Computed values

monoclinic Al3InAs2Sb2 in Pm, monoclinic by LDA => unit cell volume (8 atoms) 213.0 Å³